First-principles data

Calculations on Al1 Ca2 Cu3 Zn4 [P-4m2] with DFT-r2SCAN yield a permittivity at 633 nm (ε1) of -20 and a permittivity at 633 nm (ε2) of 12.
With DFT-r2SCAN, we obtain for Ba2Cu4SnGe3 [P-4m2] a permittivity at 633 nm (ε1) of -4.9 and a permittivity at 633 nm (ε2) of 9.3.
With DFT-r2SCAN, we obtain for Co1 Ti1 Zr4 [P4/mcc] a permittivity at 633 nm (ε1) of -3.3 and a permittivity at 633 nm (ε2) of 23.
Calculations on La2 Mn2 O7 Sr1 [I4/mmm] with r²SCAN+U yield a permittivity at 633 nm (ε1) of 1.7 and a permittivity at 633 nm (ε2) of 2.6.
Calculations on Ge1 Ni1 Ti1 [Pnma] with DFT-r2SCAN yield a permittivity at 633 nm (ε1) of 2.0 and a permittivity at 633 nm (ε2) of 24.
Calculations on Al4 Tc1 [Cm] with DFT-r2SCAN yield a permittivity at 633 nm (ε1) of 18 and a permittivity at 633 nm (ε2) of 19.
Calculations on Br2 Pu1 [P-3m1] with r²SCAN+rVV10 yield a permittivity at 633 nm (ε1) of 1.8 and a permittivity at 633 nm (ε2) of 1.7.
With r²SCAN+rVV10, we obtain for Ba3 Br2 Sn1 [Immm] a permittivity at 633 nm (ε1) of 4.3 and a permittivity at 633 nm (ε2) of 5.3.
With DFT-r2SCAN, we obtain for LaMg5Ge2 [Immm] a permittivity at 633 nm (ε1) of -2.4 and a permittivity at 633 nm (ε2) of 18.
With DFT-r2SCAN, we obtain for Sc6 Se5 Te1 [C2/m] a permittivity at 633 nm (ε1) of -3.8 and a permittivity at 633 nm (ε2) of 4.0.
Calculations on La1 P1 Rh2 Sb1 [P4/nmm] with DFT-r2SCAN yield a permittivity at 633 nm (ε1) of 0.96 and a permittivity at 633 nm (ε2) of 17.
Calculations on K1 La4 Te5 [Immm] with r²SCAN+rVV10 yield a permittivity at 633 nm (ε1) of 2.8 and a permittivity at 633 nm (ε2) of 3.3.
With DFT-r2SCAN, we obtain for B2 C1 Lu1 Ni2 [I4/mmm] a permittivity at 633 nm (ε1) of 0.80 and a permittivity at 633 nm (ε2) of 18.
With DFT-r2SCAN, we obtain for Ca1 Ga6 Y2 [P6/mmm] a permittivity at 633 nm (ε1) of -3.0 and a permittivity at 633 nm (ε2) of 19.
Calculations on Ag4 Ba2 Ga3 Ge1 [P-4m2] with DFT-r2SCAN yield a permittivity at 633 nm (ε1) of -11 and a permittivity at 633 nm (ε2) of 17.
Calculations on C14 Laves phase GdOs2 with DFT-r2SCAN yield a permittivity at 633 nm (ε1) of -4.1 and a permittivity at 633 nm (ε2) of 34.
With DFT-r2SCAN, we obtain for Au1 Ca1 Ga1 Y1 [P4mm] a permittivity at 633 nm (ε1) of -7.9 and a permittivity at 633 nm (ε2) of 14.
Calculations on Bi2 Pt1 Te1 [Pnma] with r²SCAN+rVV10 yield a permittivity at 633 nm (ε1) of -5.4 and a permittivity at 633 nm (ε2) of 32.
Calculations on Rh4 Sb3 Sn1 [Pm] with DFT-r2SCAN yield a permittivity at 633 nm (ε1) of 6.5 and a permittivity at 633 nm (ε2) of 22.
Calculations on La4BiAsSe2 [P2/m] with r²SCAN+rVV10 yield a permittivity at 633 nm (ε1) of 7.7 and a permittivity at 633 nm (ε2) of 4.1.
With DFT-r2SCAN, we obtain for Au2 Mg1 Pd3 [Cmmm] a permittivity at 633 nm (ε1) of -7.2 and a permittivity at 633 nm (ε2) of 17.
Calculations on Ag1 Co1 La2 N1 [P4/mmm] with DFT-r2SCAN yield a permittivity at 633 nm (ε1) of 0.81 and a permittivity at 633 nm (ε2) of 16.
With DFT-r2SCAN, we obtain for Ge2 Sn2 Sr3 [Immm] a permittivity at 633 nm (ε1) of 7.3 and a permittivity at 633 nm (ε2) of 8.2.
With DFT-r2SCAN, we obtain for Mg1 Ni1 P1 [P4/nmm] a permittivity at 633 nm (ε1) of 5.0 and a permittivity at 633 nm (ε2) of 3.7.
With DFT-r2SCAN, we obtain for Ga5 Sr1 Zn2 [Immm] a permittivity at 633 nm (ε1) of -21 and a permittivity at 633 nm (ε2) of 40.
Calculations on Nb2 V9 Zr1 [R-3m] with DFT-r2SCAN yield a permittivity at 633 nm (ε1) of 2.2 and a permittivity at 633 nm (ε2) of 30.
Calculations on In4 Pd4 Y3 [Immm] with DFT-r2SCAN yield a permittivity at 633 nm (ε1) of -3.0 and a permittivity at 633 nm (ε2) of 14.
With DFT-r2SCAN, we obtain for Dy1 Ge1 Ni1 [Pnma] a permittivity at 633 nm (ε1) of 2.7 and a permittivity at 633 nm (ε2) of 15.
With DFT-r2SCAN, we obtain for Ga9 Mg2 Sn1 [P4/mmm] a permittivity at 633 nm (ε1) of -52 and a permittivity at 633 nm (ε2) of 21.
With DFT-r2SCAN, we obtain for In1 Mg4 Zn2 [R-3m] a permittivity at 633 nm (ε1) of -31 and a permittivity at 633 nm (ε2) of 25.
With DFT-r2SCAN, we obtain for Al13 Au9 Ba4 [P-6m2] a permittivity at 633 nm (ε1) of -8.1 and a permittivity at 633 nm (ε2) of 14.
With DFT-r2SCAN, we obtain for Co1 Cu1 Nb1 Rh1 [F-43m] a permittivity at 633 nm (ε1) of 7.2 and a permittivity at 633 nm (ε2) of 30.